Simulation summary

Q: What does r2SCAN give for Ba3Zn2Ga3 [Cmcm]?
A: The dNN(Zn–Ga) is 2.55 angstrom, the dNN(Ba–Ga) is 3.36 angstrom and the dNN(Ba–Zn) is 3.37 angstrom.

Task: estimate the r2SCAN result for W3Mn3B4 [Amm2].
Answer: elastic stiffness C11 490 GPa, elastic stiffness C12 195 GPa, elastic stiffness C13 166 GPa, elastic stiffness C22 544 GPa, elastic stiffness C23 131 GPa and elastic stiffness C33 455 GPa